DFT results

- KAs2Se4 [P-1]: r2SCAN+rVV10 mean Bader charge (K) 0.82 e, mean Bader charge (As) 0.58 e, mean Bader charge (Se) -0.50 e
- V4O9 [C2/m]: r2SCAN+U and PBEsol+U static dielectric constant 9.4
- Li4Sm3YSe8 [R-3m]: DFT-r2SCAN distance to the next valence band 0.09 eV
- ordered Mg0.4Cd0.4Hg0.2Se [Imm2]: HISS calculated band gap 2.26 eV
- K2Na3SiP3 [Pnma], (100) surface, ending in K over Na, from the bulk band edges: DFT-HSE06 surface electron affinity 1.27 eV
- HgGe3Si4As2 [P-3m1]: r2SCAN+rVV10 shear modulus 25 GPa, Young's modulus 64 GPa
- TlCu2F4 [C2/c]: r2SCAN+U calculated least direct gap 0.80 eV, calculated band gap with spin-orbit coupling 0.73 eV
- MgPd2Sn [P4/mmm]: DFT-r2SCAN wavelength (dip in reflectance) 420 nm, reflectance (dip in reflectance) 36 %
- hexagonal MoP(10-10)/monoclinic Ba3As14(001) interface: r2SCAN+rVV10 with HSE06 band edges (remark: this method failed a lab check: a barrier's change between two metals on one substrate) electron barrier 0.45 eV, hole barrier 1.31 eV
- AgAlTeSe [I212121], F on Te's site: DFT-HSE06 transition level above valence band (+1/-1) 1.37 eV, transition level below conduction band (+1/-1) 0.69 eV
- Ga4NSb3 [Pmm2]: PBEsol+D3(BJ)+SOC calculated band gap 0.00 eV
- HgSnSe [P3m1]: DFT-PBEsol calculated band gap 0.00 eV
- Cu3SnSeS3 [Cm]: DFT-r2SCAN bulk modulus 77 GPa
- AgCO3 [C2/c]: DFT-r2SCAN (remark: without LO-TO splitting) highest zone-center phonon 1443 cm-1
- Rb2ScGaI6 [R-3]: r2SCAN+rVV10 energy above hull 57 meV/atom, cohesive energy 3.07 eV/atom, density 4.22 g/cm³, formation energy with spin-orbit coupling -1.292 eV/atom
- La2Zn5Si [Cmcm]: DFT-r2SCAN formation energy -0.50 eV/atom
- Sr2MgBi2 [Cmc2_1]: r2SCAN+rVV10 volume 35.2 Å³/atom
- Ba5In4Ga [P4/mmm]: DFT-r2SCAN magnetic moment 0.00 μB/atom
- YRuCu [Imma], -1% biaxial strain in the (001) plane: DFT-PBEsol lowest optical phonon at the zone centre (negative if imaginary) 122.3 cm⁻¹
- BaSi(PO4)2 [C2/m], holes in the valence band: HSE06 with spin–orbit coupling Seebeck coefficient at 300 K (doping 1e+18 per cm³) 687 μV/K, Seebeck coefficient at 300 K (doping 1e+19 per cm³) 489 μV/K, Seebeck coefficient at 300 K (doping 1e+20 per cm³) 294 μV/K, Seebeck coefficient at 300 K (doping 1e+21 per cm³) 110 μV/K
- HfSiSe [P4/nmm]: PET-MAD-S 1.6 (machine-learned potential) shear modulus (Hill average) 60.26 GPa, Young's modulus (Hill average) 145.7 GPa, elastic constant C11 229.3 GPa, elastic constant C12 71.23 GPa, elastic constant C13 64.84 GPa, elastic constant C33 64.26 GPa
- hafnon (HfSiO4), B_{O}: DFT-HSE06 (remark: further charges may be stable) transition level above valence band (+3/+1) 3.82 eV, transition level below conduction band (+3/+1) 3.41 eV, transition level above valence band (+1/-1) 4.61 eV, transition level below conduction band (+1/-1) 2.62 eV, transition level above valence band (-1/-2) 5.53 eV, transition level below conduction band (-1/-2) 1.71 eV
- Na3BiO3 [I-43m]: DFT-r2SCAN energy above hull 0.0 meV/atom, cohesive energy 3.57 eV/atom, density 4.88 g/cm³, formation energy with spin-orbit coupling -1.517 eV/atom
- Pt6In2B [Fm-3m]: DFT-r2SCAN nearest neighbours (Pt–B) 2.10 Å, nearest neighbours (Pt–In) 2.91 Å